Computed values

Sr₃MgSiN₄ (Pnna) / r2SCAN / effective mass of electrons along the crystallographic b axis 0.35 m0 / electron mass parallel to the c-axis 0.45 m0 / conduction-band effective mass along a 0.49 m0
ScTi₂Zn₃ (P4/mmm) / r2SCAN / Neel temperature 150 K / molecular-field ordering temperature 255 K / energy width of the spin-wave spectrum 311 meV
WNiPd3 (Cm) / PBEsol / DOS within ~0.4 eV of E_F 0.794 states/eV per atom / shear modulus (VRH average) 92.18 GPa / modulus of elasticity (Hill average) 245.7 GPa / ω_max(Γ) of the simulation cell 236.5 cm-1 / mixing enthalpy with respect to I4/m WPd₄ and I4/m WNi₄ 36.91 meV per atom / Voigt-Reuss-Hill Poisson ratio ν_VRH 0.333
LiBa2TcH6 (P-3m1) / HSE06 / calculated VBM–CBM gap 2.52 eV
zinc-blende boron nitride (F4̄3m), Cuᵢ diffusion, +1 charge state / HSE06 / migration barrier for 3D percolation 0.45 eV
La3ZnSn3 (C2/m) / r2SCAN / formation energy per atom -0.81 eV/atom
NiPtO₃ (R3̄) / r2SCAN / electron effective mass 3.18 m0
MgZrAuIn (Pmmm) / r2SCAN / imaginary part of the dielectric constant due to interband transitions at 0.5 eV 50 / imaginary part of the dielectric constant due to interband transitions at 0.75 eV 33 / imaginary part of the dielectric constant due to interband transitions at 1 eV 20 / imaginary part of the dielectric constant due to interband transitions at 1.25 eV 17 / imaginary part of the dielectric constant due to interband transitions at 1.5 eV 14 / imaginary part of the dielectric constant due to interband transitions at 2 eV 12
monolayer WSSe (Se side down) contacted by Y(0001) / r²SCAN+rVV10 with HSE06 band edges (remark: this method failed a lab check: a barrier's change between two contacts, against spectra) / Schottky barrier Φ_n 0.638 eV / Schottky barrier Φ_p 1.292 eV
Ca6Al7O16 (I-43d) / r2SCAN / vibrational free energy at 50 K 76 meV per atom / vibrational free energy at 100 K 75 meV per atom / vibrational free energy at 200 K 67 meV per atom / vibrational free energy at 298 K 53 meV per atom / vibrational free energy at 600 K -25 meV per atom / vibrational free energy at 1000 K -182 meV per atom
ScTiCoIr (F-43m) / r2SCAN / average QTAIM atomic volume of Sc 9.5 Å³ / average QTAIM atomic volume of Ti 9.9 Å³ / average QTAIM atomic volume of Co 15.8 Å³ / average QTAIM atomic volume of Ir 25.5 Å³
MgInGaSe₄ (I4̄), n-type conduction / r²SCAN + spin-orbit coupling / (PF/τ)_max (300 K) 1.8 ×10¹⁰ W/(m K² s) / (PF/τ)_max (600 K) 5.0 ×10¹⁰ W/(m K² s) / (PF/τ)_max (900 K) 8.8 ×10¹⁰ W/(m K² s)
CaCoZn₃ (Pm3̄m) / SevenNet-l3i5 (machine-learned potential) / lowest Γ-point phonon frequency excluding acoustic modes (imaginary reported as negative) -65.04 cm-1
C12H18Fe3N4O18 (P-1) / r²SCAN+U+rVV10 / m*_h,∥c 2.3 m0
ScIrPdGa (I4̄m2) / r2SCAN / electronic DOS at the Fermi energy 0.25 per eV per atom
MgZnAl (I4mm) / r2SCAN / atomic volume 17.1 Å3/atom
Zr2N2Se (P-3m1) / r²SCAN shifted to the HSE06 gap / zero-frequency electronic refractive index 2.93 / ion-clamped dielectric constant 8.61 / refractive index at 589 nm 3.16 / long-wavelength Δn 0.073 / birefringence at 589 nm 0.070 / threshold energy for direct absorption of 1 per micrometer 2.82 eV
NiPdCuGa (I4̄m2) / r2SCAN / absorption cross section per particle volume (C_abs/V) for a small sphere immersed in water, 400 to 700 nm 20 μm²/μm³ / absorption cross section per particle volume (C_abs/V) for a small sphere immersed in water, 700 to 1350 nm 5.3 μm²/μm³
La₄RuAl (C2/c) / r2SCAN / nearest-neighbour La–Ru distance 2.79 Å / nearest-neighbour La–Al distance 3.26 Å
perovskite erbium orthoferrite, absolute temperature 600 K / r²SCAN+U / phonon frequency below which 50% of the heat is carried for a grain size of 100 nm 71 cm-1 / phonon frequency below which 90% of the heat is carried for a grain size of 100 nm 348 cm-1
HfNiCuIn (F-43m) / r2SCAN (remark: metallic, and in good metals electrons carry most of the heat) / electronic thermal conductivity LσT at room temperature (Wiedemann–Franz) 32 W m-1 K-1 / ratio of bulk modulus to shear modulus 2.48 / longitudinal wave speed c_L 4.55 km/s / shear-wave speed c_s 2.33 km/s / mean sound velocity v_m 2.61 km/s / Debye temperature (Θ_D) 311 K / lower limit of lattice thermal conductivity 0.82 W m-1 K-1
Ta4GaC2P (P-6m2) / r2SCAN / principal component of the electric field gradient at the phosphorus site -0.30 ×10²¹ V/m² / EFG asymmetry parameter η at the P site 0.00
YBiTe₃ (R3m) / HSE06 with spin-orbit coupling / calculated VBM–CBM gap 0.13 eV
orthorhombic antimony triselenide (Pnma) / PET-MAD (a learned potential that was trained on r²SCAN), at its own relaxed structure and not DFT's / formation energy per atom -0.28 eV/atom [expt.: formation enthalpy = -30.5 kcal/mol (298 K, high-temperature calorimetry)]